Calculated properties

* MoWSi₂P₆ (space group P3̄m1), temperature: 300: r2SCAN+rVV10 isotopically pure average lattice thermal conductivity at room temperature (r2SCAN, BTE) 54.41 W m-1 K-1, 4-phonon to total scattering rate ratio for heat-carrying modes (phonon BTE, r2SCAN, 300 K) 5.0 %, mean free path above which phonons carry half of the heat at room temperature (Boltzmann transport, r²SCAN) 139.8 nm
* Cr₄GeAsN₂ (space group P6̄m2): DFT-r2SCAN ρ × λ (worst axis) 288 ×10⁻¹⁶ Ω m²
* cesium sodium bismuth antimonide (Cs₄Na₂BiSb) (space group P6̄m2): r2SCAN shifted to the HSE06 gap with spin–orbit coupling long-wavelength limit of the optical refractive index n∞ 2.78, electronic part of the relative permittivity (εel) 7.75, real part of the complex refractive index at 589 nm 2.63, long-wavelength birefringence 0.172, refractive-index anisotropy at 589 nm 0.001, direct-transition absorption onset at α = 1 × 10⁴ cm⁻¹ 0.87 eV
* intermetallic W₃Co₂Al (space group P2): DFT-r2SCAN E_f -0.1 eV per atom